Task: estimate the r²SCAN result for Ho5Mg24(211) surface in I-43m (Mg-terminated, with 2 Mg beneath).
Answer: workfunction 3.55 eV

Task: estimate the PBEsol result for Ti4C3(20-1) surface in C2/m.
Answer: workfunction 4.19 eV